1. GaTe3Y [Ama2]: r2SCAN + SOC (remark: The undoped crystal's own electrons and holes change the coefficient by 10 μV/K or more up to 10¹⁸ per cm³ at 600 K and up to 10¹⁹ at 900 K, and the second set's often at heavier doping and lower temperature too. Those values hang on the gap, and on giving electrons and holes the same relaxation time. r2SCAN usually makes a gap too narrow. HSE06 gives these bands a gap of 0.84 eV) S (undoped, τ ∝ 1/DOS, 300 K) -329 uV/K, S (undoped, τ ∝ 1/DOS, 600 K) -237 uV/K, S (undoped, τ ∝ 1/DOS, 900 K) -168 uV/K
2. MoSe2Te6W3 [P3m1]: r2SCAN + SOC (remark: The undoped crystal's own electrons and holes change the coefficient by 10 μV/K or more up to 10¹⁹ per cm³ at 300 K, up to 10¹⁹ at 600 K and up to 10²⁰ at 900 K, and the second set's often at heavier doping and lower temperature too. Those values, of which some even have their sign reversed, hang on the gap, and on giving electrons and holes the same relaxation time. r2SCAN usually makes a gap too narrow. HSE06 gives these bands a gap of 0.30 eV) S (undoped, τ ∝ 1/DOS, 300 K) -102 uV/K, S (undoped, τ ∝ 1/DOS, 600 K) -95 uV/K, S (undoped, τ ∝ 1/DOS, 900 K) -102 uV/K